Computed values

- Hg2PdZr in P4/mmm, tetragonal: PBEsol unit-cell volume 77.09 Å³, number of atoms in the cell 4
- Cs2Na2SeIBr in I4mm: r²SCAN cell volume V 643.4 Å³, number of atoms in the cell 14, volume per atom 45.95 Å³
- CO4Si in P-3m1, trigonal: r²SCAN cell volume V 163.8 Å³, number of atoms in the cell 12
- chromium monocarbide (CrC) in Cmcm, orthorhombic: SCAN+rVV10 unit cell volume (Z = 4) 64.05 Å³, volume per atom 8.007 Å³
- Hg2Pb3S4Te in R3m, rhombohedral: PBEsol conventional cell volume (hexagonal axes, 30 atoms) 741.9 Å³
- AgBi3 in R-3m, rhombohedral: r2SCAN+rVV10 conventional cell volume (hexagonal axes) 350.4 Å³, number of atoms in the cell 12
- Ti3Al in P63/mmc: PBEsol volume of the unit cell (Z = 2) 129.0 Å³
- RhRu7 in Fm-3m, cubic: GFN1-xTB (tight binding) volume of the conventional unit cell 450.0 Å³, number of atoms in the cell 32